DFT results

Within DFT (PBEsol), GaGeSb (P-3m1) is found to have a cell volume of 161.1 Å³, a number of formula units Z of 2 and a volume per atom of 26.85 Å³.
Within r2SCAN meta-GGA, PdAg6Au12 (R-3) is found to have a cell volume (hexagonal axes, 57 atoms) of 985.5 Å³ and a volume per atom of 17.29 Å³.
Within PET-MAD-S 1.6 (machine-learned potential), Hf2ZrN (Cmmm) is found to have a cell volume (8 atoms) of 140.3 Å³.
Within PET-MAD-S 1.6 (machine-learned potential), Zn3MgSSe3 (P3m1) is found to have a cell volume of 182.3 Å³, a number of formula units Z of 1 and a volume per atom of 22.79 Å³.